{"compound": "cubic LaCu₃Ru₄O₁₂", "space_group": "Im3̄", "method": "r2SCAN meta-GGA", "main component Vzz of the EFG tensor at La [×10²¹ V/m²]": 0.00, "main component Vzz of the EFG tensor at Cu [×10²¹ V/m²]": -6.44, "EFG asymmetry (Cu)": 0.35, "unsigned quadrupole coupling constant (QCC) of Cu [MHz]": 34.3, "highest ν_NQR(Cu) [MHz]": 17.5, "main component Vzz of the EFG tensor at Ru [×10²¹ V/m²]": 1.18}
{"compound": "monoclinic Y₄PSe₂S", "space_group": "P2/m", "system": "Sb_P defect, 1 in 4", "method": "r2SCAN meta-GGA", "substitutional energy [eV]": 1.9}